trigonal PdCaIO6 (#163) by DFT-r2SCAN -> conduction-band effective mass parallel to the ab plane 4.0 m0
cubic TaGaF6 (#225) by r²SCAN + SOC -> valence-band spin splitting 0.00 meV, valence-band spin-splitting coefficient α 0.00 eV Å, CB split-off energy 0.46 eV, CB spin splitting 0.00 meV, conduction-band spin-splitting coefficient α 0.00 eV Å
orthorhombic AuPdLaCa (#38) by DFT-r2SCAN -> N(E) within ~0.2 eV of EF 0.640 states/eV per atom, average electron speed at the Fermi level 4.439 10⁵ m/s, orientationally averaged unscreened plasma frequency 3.973 eV, direction-averaged ρλ 16.23 10⁻¹⁶ Ω m²
hexagonal CoSiN2 (#194) by DFT-PBEsol -> N(E) within ~0.2 eV of EF 0.899 states/eV per atom, isotropic shear modulus μ (Hill approximation) 94.75 GPa, modulus of elasticity (Hill average) 251.0 GPa, C11 278.8 GPa, C12 155.6 GPa, C13 201.3 GPa
tetragonal TiCs2ClBr5 (#107), cell parameters taken from Cs2HfClBr5 by PET-MAD-S 1.6 (machine-learned potential) -> C44 6.34 GPa, isotropic Poisson ratio (VRH) 0.245, longitudinal sound speed in the polycrystalline material 2.024 km/s, polycrystalline transverse sound velocity 1.177 km/s, Debye temperature from elastic constants 118.2 K
hexagonal CrScC2 (#194) by r²SCAN + SOC -> Cr orbital magnetic moment (spin quantization axis along [110]) -0.009 Bohr magnetons, orbital moment per Cr atom (M ∥ c) -0.018 Bohr magnetons
LaMg4Cu2 (P42/mnm) by DFT-r2SCAN -> real part of the dielectric function at 633 nm -16, absorptive part ε2 of the complex permittivity for 633 nm light 23
triclinic In2ZnTeSe3 (#1), antisite In on the Zn sublattice, growth conditions giving the lowest defect formation energy by r²SCAN+rVV10 with HSE06 band edges -> defect formation energy at the valence band maximum (q = +1) -0.89 eV, defect formation energy at the valence band maximum (q = 0) 0.75 eV, defect formation energy at the valence band maximum (q = -1) 2.72 eV